DFT results

## CaCdPH (P63mc)
r2SCAN meta-GGA results
wavenumber of the lowest-lying optical phonon at the Brillouin zone centre (negative if imaginary): 68.44 cm-1
average high-frequency dielectric constant: 7.553
orientationally averaged refractive index in the long-wavelength limit: 2.748

## thortveitite-type yttrium pyrosilicate, biaxially strained by -2% in the (001) plane
DFT (PBEsol) results
remark: without LO-TO splitting
highest-frequency Γ mode without LO–TO splitting: 1086 cm-1

## InCu5 (P-3m1)
MS-PBEl results
D(E) averaged from about 0.4 eV below to about 0.4 eV above EF: 0.308 states/eV per atom

## CsGdS2 (P63/mmc)
r²SCAN+rVV10 results
formation enthalpy: -2.14 eV atom⁻¹

## Cd3WN4 (I-42m)
r2SCAN meta-GGA results
remark: doubtful
directional harmonic mean hole mass ⟨1/mh*⟩⁻¹: 1.549 m_0

## HfZrN2O (I4mm)
BEEF-vdW results
wavenumber of the lowest-lying optical phonon at the Brillouin zone centre (negative if imaginary): 169.2 cm-1

## Zr6GaC4 (Cmcm), (001) face, ZrGa-terminated, with Zr beneath
r2SCAN meta-GGA results
work function Φ: 3.88 eV

## BaSr2Ca4 (P3m1), neutral missing barium atom (VBa), 28 atoms/cell
r2SCAN meta-GGA results
remark: doubtful: the cell, or its vacuum, may be too small for this result
mean outward displacement of first-shell atoms from the defect site: -0.008 Å